First-principles data

Calculations on stannite copper manganese tin sulfide with MACE-MPA-0 (machine-learned potential) yield a unit cell volume (16 atoms) of 329.5 Å³.
With r2SCAN, we obtain for ScZr3P2 (No. 107) a volume of the unit cell of 222.5 Å³, a number of formula units Z of 2 and a volume per atom of 18.54 Å³.
With PBEsol, we obtain for ZnRhF6 (R-3) a volume of the unit cell (hexagonal axes, 24 atoms) of 295.5 Å³.
Calculations on Hf3ZrN (No. 221) with TPSS yield a unit cell volume (5 atoms) of 90.73 Å³.
Calculations on perovskite barium metastannate with PBE yield a volume of the conventional unit cell (Z = 1) of 73.47 Å³.
Calculations on ZrGe2O6 (No. 162) with TPSS yield a volume of the conventional unit cell of 97.06 Å³ and a number of atoms in the cell of 9.
With HSE06, we obtain for V4CrMn (No. 123) a unit cell volume of 72.81 Å³ and a number of formula units Z of 1.
Calculations on Cu3Ta4O12 (No. 204) with r²SCAN+U yield a cell volume (38 atoms) of 434.0 Å³.
With PBEsol, we obtain for Hg4SSe2Te (Cmmm) a conventional cell volume of 371.0 Å³ and a number of formula units Z of 2.
Calculations on RuPd3Ni2Si3 (No. 38) with BEEF-vdW yield a unit cell volume (Z = 2) of 241.8 Å³ and a volume per atom of 13.43 Å³.
With r²SCAN+rVV10, we obtain for KGaSe2 (No. 15) a unit cell volume of 465.3 Å³ and a number of atoms in the cell of 16.
With r2SCAN, we obtain for BaRuF6 (R-3m) a unit cell volume (hexagonal axes) of 350.6 Å³ and a number of formula units Z of 3.
Calculations on ZrTiMn2Co2 (Imm2) with PBEsol yield a volume of the conventional unit cell (12 atoms) of 153.3 Å³.
With r2SCAN, we obtain for Ti2TaSb (No. 123) a conventional cell volume (Z = 1) of 72.08 Å³.
Calculations on LiN (No. 71) with r2SCAN yield a unit cell volume (16 atoms) of 143.0 Å³.
Calculations on Zn3GaO4 (No. 121) with PBEsol yield a unit cell volume of 193.4 Å³ and a number of atoms in the cell of 16.
Calculations on CsPt (No. 221) with PBE yield a unit cell volume of 66.76 Å³ and a number of atoms in the cell of 2.
Calculations on In2BNP2 (No. 8) with optPBE-vdW yield a volume of the conventional unit cell of 212.1 Å³ and a number of formula units Z of 2.
Calculations on LaPbO2Cl (No. 11) with SevenNet-0+D3(BJ) (machine-learned potential) yield a unit cell volume of 221.5 Å³, a number of atoms in the cell of 10 and a volume per atom of 22.15 Å³.
Calculations on bismuth scandium oxide (BiScO3) (No. 99) with rev-vdW-DF2 yield a unit cell volume of 72.47 Å³, a number of atoms in the cell of 5 and a volume per atom of 14.49 Å³.
With r2SCAN, we obtain for Y3Te2 (Pnma) a volume of the unit cell (Z = 4) of 573.8 Å³ and a volume per atom of 28.69 Å³.
With WC, we obtain for Tl2InBr3 (No. 65) a conventional cell volume of 358.4 Å³ and a number of formula units Z of 2.
Calculations on Li2PtSb (No. 216) with r2SCAN yield a cell volume V of 253.2 Å³ and a number of atoms in the cell of 16.
Calculations on Cu3AsS4 (No. 38) with PBEsol (remark: doubtful: it relaxed to a cell whose proportions differ from the given one's by over 8%) yield a volume of the unit cell of 290.0 Å³, a number of atoms in the cell of 16 and a volume per atom of 18.13 Å³.
Calculations on Ag4InF7 (P-1) with r2SCAN yield a unit cell volume (12 atoms) of 173.0 Å³.
With r2SCAN, we obtain for CaIr2As2 (No. 139) a conventional cell volume of 191.3 Å³, a number of atoms in the cell of 10 and a volume per atom of 19.13 Å³.
With LDA, we obtain for KO (P-62m) a unit-cell volume of 197.9 Å³ and a number of atoms in the cell of 12.
With LDA, we obtain for TiReFeNi (P4mm) a cell volume V (Z = 1) of 49.18 Å³.
With r²SCAN+rVV10, we obtain for beryllium carbonate (BeCO3) (No. 161) a unit cell volume (hexagonal axes, 30 atoms) of 291.3 Å³.
With r²SCAN+D4, we obtain for BiSb2Se2 (C2/m) a cell volume of 600.0 Å³ and a number of atoms in the cell of 20.
With r²SCAN0, we obtain for Ba3Al2O5Br2 (I4/mmm) a unit cell volume (24 atoms) of 428.6 Å³ and a volume per atom of 17.86 Å³.
Calculations on CuAuAgIn2Sn (No. 25) with PET-OMAD-S (machine-learned potential) yield a conventional cell volume (Z = 1) of 126.5 Å³ and a volume per atom of 21.08 Å³.